CoGeTe [Pbca], N on Te's site
functional: r2SCAN with HSE06 band edges
E_ZPL (electron capture, initial charge 0): 0.46 eV
lattice reorganization energy λ (e⁻ capture, initial q = 0): 0.53 eV
mean phonon energy E_ph for capture of an electron by the 0 charge state: 15 meV
Huang–Rhys factor (lower bound) for electron capture in the 0 charge state: 35.8
configuration-coordinate crossing-point barrier for electron capture by the 0 charge state: 0.00 eV

Ti4PdAl [P4/mmm]
functional: DFT-r2SCAN
DOS at the Fermi level: 0.61 per eV per atom

orthorhombic FeCu₅Y₂Ba₄O₁₄ [Cmmm, No. 65]
functional: r2SCAN+U
barium 5d density of states at the Fermi energy per eV per barium atom: 0.013
yttrium 4d density of states at the Fermi energy per eV per yttrium atom: 0.007
copper 3d density of states at the Fermi energy per eV per copper atom: 0.14
iron 3d density of states at the Fermi energy per eV per iron atom: 0.089
oxygen 2p density of states at the Fermi energy per eV per oxygen atom: 0.24

rhombohedral LuOCl (lutetium oxide chloride) [R3̄m, No. 166]
functional: r2SCAN+rVV10
density of states effective mass for electrons: 4.2 mₑ
effective density of states in the conduction band at 300 K: 2.1e+20 cm^-3
CB1–CB2 separation: 1.58 eV
effective mass of holes: 2.4 mₑ
DOS effective mass m*_DOS (holes): 3.3 mₑ
N_V (300 K): 1.5e+20 cm^-3

monoclinic Zn₃Ag₂Cu₂ [C2/m, No. 12]
functional: DFT-r2SCAN
average volume of copper atoms by Bader partitioning: 13.0 Å^3
average volume of silver atoms by Bader partitioning: 17.0 Å^3
average volume of zinc atoms by Bader partitioning: 12.9 Å^3

monoclinic Zr₂UScN₄ [P2/m, No. 10]
functional: DFT-r2SCAN
enthalpy of formation: -1.91 eV atom⁻¹

monoclinic PdYBaSe₃ [P2₁/m, No. 11]
functional: r2SCAN+rVV10
barium 5d density of states at the Fermi energy per eV per barium atom: 0.043
yttrium 4d density of states at the Fermi energy per eV per yttrium atom: 0.061
palladium 4d density of states at the Fermi energy per eV per palladium atom: 0.60
selenium 4p density of states at the Fermi energy per eV per selenium atom: 0.21

trigonal Pt₂VS₆ [P3̄m1, No. 164], Cr substituting for vanadium, 1 of 4 replaced
functional: r2SCAN+rVV10
length of lattice vector a: 3.496 Å
unit-cell parameter c: 15.63 Å
average nearest-neighbor distance at the 6-coordinate dopant site: 2.406 Å
lattice volume change on a per-atom basis: -0.726 %

triclinic Fe₂(C₂O₄)(HPO₄)₂·2H₂O [P1̄, No. 2]
functional: r2SCAN+U+rVV10
hole effective mass along a direction 2° from [011]: 10 mₑ
m_h* (26° from a*): 29 mₑ

PbSe2 [Pa-3]
functional: r2SCAN+rVV10
vibrational free energy F_vib at T = 50 K: 15 meV per atom
vibrational free energy F_vib at T = 100 K: 5 meV per atom
vibrational free energy F_vib at T = 200 K: -30 meV per atom
vibrational free energy F_vib at T = 298 K: -77 meV per atom
vibrational free energy F_vib at T = 600 K: -265 meV per atom
vibrational free energy F_vib at T = 1000 K: -574 meV per atom

rhombohedral ordered PbS₀.₈Se₀.₂ [R3̄m, No. 166]
functional: DFT-r2SCAN
remark: doubtful
electron band mass: 0.17 mₑ

triclinic BaSb₂F₁₂ (barium hexafluoroantimonate) [P1̄, No. 2]
functional: r2SCAN+rVV10
electron occupation of the 5p subshell per barium atom: 6.0
occupied Ba 5p band centre relative to the VBM: -8.36 eV
electron occupation of the 5s subshell per antimony atom: 0.6
occupied Sb 5s band centre relative to the VBM: -6.57 eV
electron occupation of the 5p subshell per antimony atom: 0.8
occupied Sb 5p band centre relative to the VBM: -3.49 eV

hexagonal Zr₄InN₃ [P6₃/mmc, No. 194]
functional: DFT-r2SCAN
density: 7.36 g/cm^3
energy above the lowest-energy combination of other phases: -3 meV per atom
cohesive energy per atom: 6.53 eV atom⁻¹
density of states at the Fermi level: 0.25 per eV per atom

Ca4Al6WO16 [I-4]
functional: DFT-r2SCAN
remark: without LO-TO splitting
ω_max(Γ): 969 cm-1

As8Se3 [R-3m]
functional: DFT-HSE06
computed band gap: 0.00 eV

monoclinic BaB₂Se₄ [Cc, No. 9], Ba interstitial
functional: DFT-HSE06
remark: further charges may be stable
transition level ε(2+/1+) measured from the VBM: 2.10 eV
transition level ε(2+/1+) measured down from the CBM: 0.83 eV